At the r2SCAN meta-GGA level, ZrVSn in P4/nmm, tetragonal shows a unit cell volume (6 atoms) of 117.2 Å³.

According to HSE06 hybrid DFT, CaMgRh2N2 in P4/mmm, tetragonal has a cell volume of 87.40 Å³ and a number of formula units Z of 1.

At the DFT (PBEsol) level, CuPS3 in P42/mnm, tetragonal shows a unit-cell volume of 407.6 Å³ and a number of atoms in the cell of 20.

At the PET-OMat-S (machine-learned potential) level, Ni2CuGa in P4/mmm shows a cell volume of 46.80 Å³ and a number of atoms in the cell of 4.

At the DFT-LDA level, RhNiCu in I4mm, tetragonal (remark: doubtful) shows a cell volume V (Z = 2) of 69.21 Å³ and a volume per atom of 11.53 Å³.

At the r2SCAN meta-GGA level, Ho6ErS8 in Fm-3m, cubic shows a unit-cell volume of 1303 Å³, a number of atoms in the cell of 60 and a volume per atom of 21.72 Å³.

According to MACE-MPA-0 (machine-learned potential), LiZrPdIn in P-43m, cubic has a unit cell volume of 285.3 Å³ and a number of atoms in the cell of 16.

At the r2SCAN meta-GGA level, Ga4PAs3 in P-43m, cubic shows a unit-cell volume of 176.6 Å³ and a number of formula units Z of 1.

According to PET-OMat-S (machine-learned potential), SnGe7S2Se4Te2 in I4mm, tetragonal has a unit cell volume of 788.0 Å³, a number of formula units Z of 2 and a volume per atom of 24.62 Å³.

At the r2SCAN meta-GGA level, ordered AgIn0.5Ga0.5Te2 in I-4, tetragonal shows a unit-cell volume of 517.4 Å³ and a number of atoms in the cell of 16.

At the MACE-MPA-0 (machine-learned potential) level, ZrNb4Mn5 in P4/mmm shows a unit cell volume (10 atoms) of 148.0 Å³.

At the HSE06 hybrid DFT level, RbOsF6 in R-3m shows a conventional cell volume (hexagonal axes) of 419.4 Å³ and a number of atoms in the cell of 24.